AMSET without the carriers' screening of phonons (r²SCAN's bands fitted to HSE06's, with spin-orbit coupling) gives Ag<sub>2</sub>PdO<sub>3</sub> [Cm] (temperature: 900, bands: hse06, carriers: electrons, doping: 19) a Seebeck coefficient calculated with AMSET at 900 K and an electron concentration of 10¹⁹ cm⁻³ of -469 μV/K.

AMSET without the carriers' screening of phonons (r²SCAN's bands fitted to HSE06's, with spin-orbit coupling) gives Ag<sub>6</sub>Sn<sub>9</sub>GeP<sub>12</sub> [I-4] (temperature: 900, bands: hse06, carriers: electrons, doping: 19) a Seebeck coefficient calculated with AMSET at 900 K and an electron concentration of 10¹⁹ cm⁻³ of -356 μV/K, an AMSET-calculated power factor (PF) at 900 K, maximised over electron concentration of 30.2 μW/(cm K²), a maximum n-type power factor along the best axis at 900 K (AMSET) of 32.5 μW/(cm K²), a thermoelectric power factor (PF) anisotropy ratio, best/worst axis, with electron doping optimised for the best axis (AMSET, T = 900 K) of 1.3 and a maximum n-type thermoelectric figure of merit at 900 K for an assumed κ<sub>L</sub> of 1.45.

AMSET without the carriers' screening of phonons (r²SCAN's bands fitted to HSE06's, with spin-orbit coupling) gives Cu<sub>2</sub>BeSnTe<sub>4</sub> [I-4] a Seebeck coefficient calculated with AMSET at 900 K and an electron concentration of 10¹⁹ cm⁻³ of -345 μV/K, a polar optical phonon scattering rate of electrons in the pure crystal at 900 K of 35.1 per ps and a relative contribution of polar optical phonons to electron scattering in the pure crystal at 900 K of 77 %.